Simulation summary

[DFT (r2SCAN)] B2 Ca1 Nb1 O6 [R-3, no. 148]: energy above the convex hull = 64 meV atom⁻¹, cohesive energy per atom = 6.63 eV atom⁻¹, ρ_calc = 3.76 g cm⁻³
[r2SCAN+rVV10 with HSE06 band edges] hexagonal Ti3Se4 (10-10)/cubic AlAs (110) interface (remark: this method failed a lab check: a barrier's change between two metals on one substrate): n-SBH = 0.730 eV, p-SBH = 1.25 eV
[r2SCAN+rVV10 with HSE06 band edges] cubic ZnSe (110) on a cubic SrZrO3 (110) substrate: valence band discontinuity ΔEv (positive if higher in ZnSe) = 2.32 eV, conduction band discontinuity ΔEc (positive if higher in ZnSe) = -0.186 eV
[DD-RSH-CAM] In1 O6 Sr2 Ta1 [I4/m, no. 87], lithium atom occupying a strontium lattice site (remark: The perfect crystal gains by a distortion that a defect or a carrier set off in another calculation, so it is probably unstable at 0 K, and these numbers are for the undistorted form): (0/-) acceptor level above the valence band = 1.97 eV, (0/-) acceptor level below the conduction band = 5.31 eV
[hybrid DFT (HSE06)] Mn2 N4 Sr3 [Pnna, no. 52]: computed minimum direct band gap = 1.39 eV
[DFT (r2SCAN)] Bi1 O3 Y1 [R3c, no. 161], (01-12) surface plane: specific surface energy = 0.77 J/m2
[DFT (r2SCAN)] In4 Sc3 Y1 [Pmma, no. 51]: average Y Bader charge = 1.32 e, average Sc Bader charge = 1.28 e, average In Bader charge = -1.29 e
[r2SCAN+U] TTB-type K2CeNb5O15: m*h,∥c = 14 m_0
[r2SCAN shifted to the HSE06 gap] tetragonal dimagnesium titanate: real part of the refractive index at 589 nm with the electric field perpendicular to c = 1.97, real part of the refractive index for E ∥ c at 589 nm = 1.96 [experimental value: Mg2TiO4 (cubic, Fd-3m): refractive index 1.959 (at 589 nm)]
[DFT (r2SCAN)] C2 Ge1 Si9 [Pmm2, no. 25], lead atom occupying a silicon lattice site (site 2 of 9), 1 of 36 replaced: density of states within about 0.4 eV of the Fermi energy = 0.055 states/eV per atom
[DFT (r2SCAN)] wurtzite ZnO [P63mc], N on O's site next to interstitial Zn: binding energy Eb (positive = bound) for (N_O–Zn_i)^{••} from N_O^{×} + Zn_i^{••} = 0.44 eV, binding energy Eb (positive = bound) for (N_O–Zn_i)^{•} from N_O′ + Zn_i^{••} = 1.50 eV
[DFT (r2SCAN)] LiInO2 [I41/amd]: Li-site Vzz = 0.181 ×10²¹ V/m², EFG asymmetry parameter η at the Li site = 0.00, size of the Li NMR quadrupolar coupling CQ = 0.175 MHz, highest NQR transition frequency for Li = 0.088 MHz, In-site Vzz = -1.26 ×10²¹ V/m², EFG asymmetry parameter η at the In site = 0.00
[r2SCAN shifted to the HSE06 gap] Al1 Ir1 Ru1 Zr1 [F-43m, no. 216]: coefficient of direct absorption for 589 nm light = 64 per μm, ideal solar cell efficiency for a 0.5 μm thick absorber with direct absorption only = 22.1 %
[DFT (r2SCAN)] Pt4 Ti1 Zn3 [Pmma, no. 51]: interband ε2 at 0.5 eV = 33, interband ε2 at 0.75 eV = 40, interband ε2 at 1 eV = 44, interband ε2 at 1.25 eV = 46, interband ε2 at 1.5 eV = 31, interband ε2 at 2 eV = 21
[PBEsol+DMFT at 600 K with a fixed double counting] Pd5 Te1 [C2/m, no. 12]: smaller of the magnetic-ion shares of the valence and conduction band edge states in DMFT, taken as 0 when no gap exists or a wide band sets it = 0.00 %
[DFT (r2SCAN)] La4O4Te3 [Amm2]: computed bandgap energy = 1.21 eV
[TASK] Cl2 Hg1 O2 Pb2 [C2/m, no. 12], (010) surface plane, 9.7-Å-thick slab: computed bandgap energy = 3.76 eV
[DFT (r2SCAN)] P5 Zr1 [P2_1/m, no. 11]: computed bandgap energy = 0.00 eV
[r2SCAN and r2SCAN+rVV10] Ca(AsF6)2 [P-4m2] (remark: has imaginary modes): ε∞ = 1.93, refractive index = 1.39, linear birefringence = 0.003, R (below Eg) = 0.027, electronic polarizability volume = 11.8 Å³ per formula unit, highest LO frequency of the IR-active modes = 793 cm-1
[r2SCAN+rVV10] Bi2 Se4 Sr1 [R-3m, no. 166]: high-frequency edge of the phonon DOS = 205 cm-1, highest zone-center longitudinal optical phonon frequency = 205 cm-1, average phonon frequency ⟨ω⟩ = 108 cm-1, Debye temperature from the mean phonon frequency = 207 K, maximum phonon gap = 0 cm-1, zero-point energy = 20.1 meV atom⁻¹
[DFT (r2SCAN)] strontium indium oxide [Fd-3m, no. 227]: shear modulus of elasticity = 31 GPa, elastic modulus = 86 GPa
[DFT (PBEsol)] La2ScZrP4 [P2/m]: bulk resistivity at room temperature = 19.5 μΩ·cm
[r2SCAN+U shifted to the HSE06 gap] lanthanum cobaltate [R-3c, no. 167]: computed absorption onset energy minus bandgap = 0.23 eV, E_onset (direct absorption, α = 10/μm) = 3.12 eV, coefficient of direct absorption for 589 nm light = 0.00 per μm, ideal solar cell efficiency for a 0.5 μm thick absorber with direct absorption only = 5.7 %
[r2SCAN+U] F1 Ga2 H1 Mg2 Mn1 O19 P4 V3 [Pm, no. 6]: K0 = 99 GPa
[r2SCAN+rVV10] Ga1 Mg2 N4 P1 [Pmn2_1, no. 31]: ρ_calc = 3.90 g cm⁻³, energy relative to competing phases = 35 meV atom⁻¹, cohesive energy per atom = 4.70 eV atom⁻¹
[DFT (r2SCAN)] Ag2 Sb1 Se4 Y1 [P2/m, no. 10]: energy above the convex hull = 39 meV atom⁻¹, cohesive energy per atom = 3.61 eV atom⁻¹, ρ_calc = 6.42 g cm⁻³, formation energy E_f calculated with spin–orbit coupling (SOC) = -0.793 eV atom⁻¹
[DFT (r2SCAN)] P12 Ru19 Y5 [P-62m, no. 189]: distance between the nearest ruthenium and phosphorus atoms = 2.26 Å, distance between the nearest yttrium and phosphorus atoms = 2.97 Å, distance between the nearest yttrium and ruthenium atoms = 3.03 Å
[r2SCAN+rVV10] Br6 Tl2 Zr1 [R-3, no. 148]: energy above the convex hull = 5 meV atom⁻¹, cohesive energy per atom = 3.53 eV atom⁻¹, ρ_calc = 5.69 g cm⁻³, formation energy E_f calculated with spin–orbit coupling (SOC) = -1.314 eV atom⁻¹
[r2SCAN+rVV10] cadmium dichloride [I-42d, no. 122]: formation energy = -1.31 eV atom⁻¹ [experimental value: CdCl2 (C19, R-3m): formation enthalpy -391.5 kJ/mol (298.15 K)]
[r2SCAN+U] Ca1 F6 V1 [C2/m, no. 12]: DOS effective mass md* of the conduction band = 11 m_0, NC (300 K) = 9.4e+20 per cm³, gap to the next-higher conduction band in the same spin channel = 0.00 eV, energy offset to the CBM of the other spin channel = 0.72 eV, hole effective mass mh* = 26 m_0, hole DOS effective mass = 19 m_0
[r2SCAN+U and HSE06] NiGaO3 [P-1]: band center of the strongest IR absorption = 585 cm-1, infrared intensity IIR of the strongest IR-active phonon = 829 km/mol, total infrared intensity = 3180 km/mol, highest LO frequency of the IR-active modes = 715 cm-1
[DFT (r2SCAN)] Hf2 Ni1 Zn1 [P4/mmm, no. 123]: absorption cross section per particle volume (C_abs/V) for a small sphere immersed in water, 400 to 700 nm = 15 μm²/μm³, absorption cross section per particle volume (C_abs/V) for a small sphere immersed in water, 700 to 1350 nm = 5.9 μm²/μm³